DFT results

* RhSeCl (space group P63mc): HSE06 calculated E_g^dir 2.57 eV
* Li5PrO4 (space group C2/m): HSE06 (remark: 4f levels left out) calculated E_g^dir 5.48 eV
* KNaPdTe2 (space group Pmmn): HSE06 calculated E_g^dir 1.62 eV
* KScO2 (space group R-3m): HSE06 calculated E_g^dir 5.90 eV, volumetric mass density 3.52 g/cc, energy above the lowest-energy combination of other phases -94 meV atom⁻¹ [experiment: density 3.46 g/cm³ (α-NaFeO2 type, powder)]